Calculated properties

r2SCAN+rVV10 gives Au3Sb2Te2 (P-1) a reflectance (450 nm) of 50 %, a reflectance (550 nm) of 52 %, a reflectance (633 nm) of 52 % and a reflectance (650 nm) of 52 %.
r²SCAN gives Ti2RuIr (Fm-3m) a reflectance (450 nm) of 56 %, a reflectance (550 nm) of 53 %, a reflectance (633 nm) of 54 % and a reflectance (650 nm) of 53 %.